Mg4Te3Se in Pm-3m, No. 221 by diffusion Monte Carlo on cohesion (with LDA's fixed nodes) -> DMC atomization energy per atom 3.11 eV/atom